Computed values

r2SCAN+rVV10 run on LaAuSe [P4/nmm] finished: DOS(E_F) (with SOC) = 0.16 per eV per atom
r²SCAN run on Sr2ScTeO6 [R-3] finished: DOS(E_F) (with SOC) = 0.30 per eV per atom
r²SCAN run on Sr2CaPt4Zn3 [P-4m2] finished: DOS(E_F) (with SOC) = 0.32 per eV per atom
r²SCAN run on Y3CuSn3 [C2/m] finished: DOS(E_F) (with SOC) = 0.44 per eV per atom
r²SCAN run on Au2SnSb [P4/mmm] finished: DOS(E_F) (with SOC) = 0.45 per eV per atom
r²SCAN run on HfOsP [P-62m] finished: DOS(E_F) (with SOC) = 0.51 per eV per atom, cohesive energy including spin-orbit coupling = 6.68 eV per atom
r²SCAN run on Pt5SnGe [P4/mmm] finished: DOS(E_F) (with SOC) = 0.13 per eV per atom
r²SCAN run on La8RhIr3Au3 [R-3m] finished: DOS(E_F) (with SOC) = 0.48 per eV per atom